| compound | symmetry | theory | result | lab value |
|---|---|---|---|---|
| MoFeCoNi | I-4m2, No. 119 | r2SCAN | energy above hull (E_hull) 205 meV per atom; atomisation energy per atom 4.84 eV atom⁻¹; DOS at EF 0.69 per eV per atom; band-structure Sommerfeld coefficient γ_band 6.52 mJ/(mol K²); theoretical density 9.39 g cm⁻³ | - |
| Y2AgZn3 | Fmmm, No. 69 | r2SCAN | energy above hull (E_hull) 27 meV per atom; atomisation energy per atom 2.98 eV atom⁻¹; DOS at EF 0.64 per eV per atom; band-structure Sommerfeld coefficient γ_band 9.00 mJ/(mol K²); theoretical density 6.51 g cm⁻³ | - |
| Ba2PdGa3Al4 | P-4m2, No. 115 | r2SCAN | energy above hull (E_hull) 67 meV per atom; atomisation energy per atom 3.59 eV atom⁻¹; DOS at EF 0.46 per eV per atom; band-structure Sommerfeld coefficient γ_band 10.9 mJ/(mol K²); theoretical density 5.19 g cm⁻³ | - |
| La3Mg3Zn8 | Immm | r2SCAN | energy above hull (E_hull) 6 meV per atom; atomisation energy per atom 2.38 eV atom⁻¹; DOS at EF 0.62 per eV per atom; band-structure Sommerfeld coefficient γ_band 20.4 mJ/(mol K²); theoretical density 5.72 g cm⁻³ | - |
| Sr2Pt5Ga4 | Fmmm, No. 69 | r2SCAN | energy above hull (E_hull) 23 meV per atom; atomisation energy per atom 4.86 eV atom⁻¹; DOS at EF 0.30 per eV per atom; band-structure Sommerfeld coefficient γ_band 7.7 mJ/(mol K²); theoretical density 11 g cm⁻³; ΔEf with SOC -0.890 eV atom⁻¹ | - |
| ScMgPd4In2 | R-3m, No. 166 | r2SCAN | energy above hull (E_hull) 3 meV per atom; atomisation energy per atom 4.16 eV atom⁻¹; DOS at EF 0.33 per eV per atom; band-structure Sommerfeld coefficient γ_band 6.16 mJ/(mol K²); theoretical density 8.83 g cm⁻³ | - |
| NiSi2 | Cmce | r2SCAN | energy above hull (E_hull) 76 meV per atom; atomisation energy per atom 4.94 eV atom⁻¹; DOS at EF 0.31 per eV per atom; band-structure Sommerfeld coefficient γ_band 2.19 mJ/(mol K²); theoretical density 5.03 g cm⁻³ | NiSi2 (C1, Fm-3m): density 4.859 g/cm³ (X-ray) |
| La3Au8In3 | Immm | r2SCAN | energy above hull (E_hull) 54 meV per atom; atomisation energy per atom 4.00 eV atom⁻¹; DOS at EF 0.51 per eV per atom; band-structure Sommerfeld coefficient γ_band 16.7 mJ/(mol K²); theoretical density 12.1 g cm⁻³; ΔEf with SOC -0.697 eV atom⁻¹ | - |
| Y2RhZn | P2_1/m, No. 11 | r2SCAN | energy above hull (E_hull) 8 meV per atom; atomisation energy per atom 4.43 eV atom⁻¹; DOS at EF 0.70 per eV per atom; band-structure Sommerfeld coefficient γ_band 6.60 mJ/(mol K²); theoretical density 6.45 g cm⁻³ | - |
| Co2NbIn | Fm-3m | r2SCAN | energy above hull (E_hull) 0.0 meV per atom; atomisation energy per atom 4.70 eV atom⁻¹; DOS at EF 0.21 per eV per atom; band-structure Sommerfeld coefficient γ_band 1.96 mJ/(mol K²); theoretical density 9.34 g cm⁻³ | - |
| Au2InGaTe4 | I-4, No. 82 | r2SCAN+rVV10 | energy above hull (E_hull) 41 meV per atom; atomisation energy per atom 3.15 eV atom⁻¹; DOS at EF 0.003 per eV per atom; band-structure Sommerfeld coefficient γ_band 0.048 mJ/(mol K²); theoretical density 7.26 g cm⁻³; ΔEf with SOC -0.219 eV atom⁻¹ | - |
| In2Sn2Bi3 | Cmmm, No. 65 | r2SCAN+rVV10 | energy above hull (E_hull) 100 meV per atom; atomisation energy per atom 2.76 eV atom⁻¹; DOS at EF 0.59 per eV per atom; band-structure Sommerfeld coefficient γ_band 9.66 mJ/(mol K²); theoretical density 8.77 g cm⁻³; ΔEf with SOC 0.073 eV atom⁻¹ | - |